* CsCoRhS3 (No. 11): DFT-HSE06 calculated VBM–CBM gap 2.05 eV
* NbRu3O8 (No. 12): DFT-r2SCAN cell volume per atom 10.8 Å³ per atom
* PbSe (Cm): r2SCAN+rVV10 elastic modulus c44 14.8 GPa, elastic modulus c55 18.6 GPa, elastic modulus c66 3.5 GPa, elastic modulus c15 5.6 GPa, elastic modulus c25 0.8 GPa, elastic modulus c35 -0.6 GPa
* AgNO2 (No. 44): r2SCAN+rVV10 formation energy -0.18 eV/atom; vs experiment: formation enthalpy = -10.77 kcal/mol (298 K)
* cubic NaCl(100) on orthorhombic Bi2GeO5(100): r2SCAN+rVV10 with HSE06 band edges VBM of NaCl relative to Bi2GeO5 -0.244 eV, CBM of NaCl relative to Bi2GeO5 2.91 eV
* Hf2PbC MAX phase, +1.5% biaxial strain parallel to (0001), zero out-of-plane strain: DFT-r2SCAN lowest optical phonon frequency at Γ (imaginary shown as negative) 43.14 cm-1
* C6H12FeN8O8 (No. 2): r2SCAN+rVV10 and r2SCAN Fröhlich electron-phonon coupling parameter for holes 2.95, hole polaron binding energy 179 meV
* KSeCN (P21/c): r2SCAN+rVV10 elastic modulus c46 -4.1 GPa
* WAlO4 (No. 12): DFT-PBEsol lowest optical phonon frequency at Γ (imaginary shown as negative) 155.5 cm-1
* Rb2PdBr3F (No. 38): DFT-HSE06 calculated VBM–CBM gap 2.55 eV
* C10H9FN2O4 (No. 2): r2SCAN+rVV10 valence-band hole effective mass at an angle of 17° to a 3.5 m_e, hole effective mass along a direction 17° from [01−1] 8.6 m_e, hole effective mass along a direction 16° from [1−1−1] 11 m_e
* KRhSnO4 (No. 74): r2SCAN shifted to the HSE06 gap refractive index at 589 nm for light polarized along a 2.32, RI at 589 nm (along b) 2.09, index of refraction along c at a wavelength of 589 nm 2.16
* C6H4BO2Br (No. 15): r2SCAN+rVV10 ∂Eg/∂p -227 meV/GPa, calculated ∂Eg/∂(ln V) 2.44 eV, calculated logarithmic volume derivative of the minimum direct bandgap 2.45 eV, bulk modulus (K) 10.7 GPa
* KSr2O6I (No. 148): PBEsol+D3(BJ) formation energy -1.99 eV/atom
* V4SiTe4Se4 (No. 216): DFT-HSE06 calculated VBM–CBM gap 0.00 eV
* Nb5Pd (No. 65), (010) in-plane biaxial strain of -2%: r2SCAN+D3(BJ) cell volume per atom 16.8 Å³ per atom
* CsPb2InCl8 (No. 2): r2SCAN+rVV10 EFG Vzz (Cs) -4.36 ×10²¹ V/m², asymmetry parameter of the electric field gradient at Cs 0.84, abs(CQ) for Cs 0.361 MHz, Cs NQR frequency ν_NQR (highest line) 0.072 MHz, EFG Vzz (Pb) -16.8 ×10²¹ V/m², asymmetry parameter of the electric field gradient at Pb 0.65
* PdV2F12 (No. 4): r2SCAN+U+rVV10 formation energy -2.52 eV/atom
* Sc4Ir2PdGa (No. 166): DFT-r2SCAN ⟨q_Bader⟩(Sc) 1.60 e, ⟨q_Bader⟩(Ir) -2.16 e, ⟨q_Bader⟩(Pd) -1.24 e, ⟨q_Bader⟩(Ga) -0.82 e
* BiInSe2 (No. 12): r2SCAN with spin–orbit coupling (remark: The undoped crystal's own electrons and holes change the coefficient by 10 μV/K or more up to 10²⁰ per cm³ at 300 K, up to 10²⁰ at 600 K and up to 10²⁰ at 900 K, and the second set's often at heavier doping and lower temperature too. Those values hang on the overlap, and on giving electrons and holes the same relaxation time. r2SCAN can close a real gap. HSE06 gives these bands no gap) ratio of electrical conductivity to relaxation time along the highest-conductivity axis at 300 K without doping 33 ×10¹⁸ per Ω m s, ratio of electrical conductivity to relaxation time along the highest-conductivity axis at 600 K without doping 34 ×10¹⁸ per Ω m s, ratio of electrical conductivity to relaxation time along the highest-conductivity axis at 900 K without doping 37 ×10¹⁸ per Ω m s, second-largest eigenvalue of the σ/τ tensor at zero doping and 300 K 25 ×10¹⁸ per Ω m s, second-largest eigenvalue of the σ/τ tensor at zero doping and 600 K 27 ×10¹⁸ per Ω m s, second-largest eigenvalue of the σ/τ tensor at zero doping and 900 K 29 ×10¹⁸ per Ω m s
* Sr3RhIn3Sn2 (No. 189): DFT-r2SCAN lightness (L*) 77, CIE a* 2, CIELAB b* 3, CIE 1976 a,b chroma 4
* B2 MgY (Pm-3m): DFT-r2SCAN B0 44 GPa; vs experiment: bulk modulus = 42 GPa (Voigt average from measured stiffnesses)
* YAgPuS4 (No. 74): r2SCAN+rVV10 hole effective mass along [010] 0.81 m_e, hole effective mass along c 3.7 m_e, a-axis hole effective mass 7.5 m_e
* ScAlO3 (No. 185): DFT-r2SCAN net magnetization 0.00 μB/atom
* Bi4As3Se (Pm): DFT-PBEsol cell volume per atom 27.0 Å³ per atom
* CoCrS2 (P-4m2): r2SCAN+rVV10 R(450 nm) 39 %, R(550 nm) 33 %, R(633 nm) 32 %, R(650 nm) 33 %
* Y2Ga6Al (No. 164): DFT-r2SCAN Tc (μ* = 0.10) 0.82 K, Tc (μ* = 0.16) 0.15 K
* MgZn2S2Se (No. 119): mBJ average electron effective mass 0.27 m_e
* Mn4P3 (C2/m): DFT-PBEsol net magnetization 0.77 μB/atom
* Pb2CuPuO8 (No. 12): DFT-r2SCAN effective mass of electrons along the crystallographic b axis 0.54 m_e, electron effective mass me* at 2° from the (001) normal 0.88 m_e, electron effective mass at 2° from the a axis 6.3 m_e
* C22H24Eu2O16 (No. 2): r2SCAN+rVV10 calculated VBM–CBM gap 0.46 eV
* Ag2Ta4O11 (R-3c), Ni on Ta's site, site 6b at 0 0 0: r2SCAN with HSE06 band edges number of unpaired electrons in the +1 charge state 0.00, number of unpaired electrons in the 0 charge state 1, number of unpaired electrons in the -1 charge state 0.00, number of unpaired electrons in the -2 charge state 1, number of unpaired electrons in the -3 charge state 2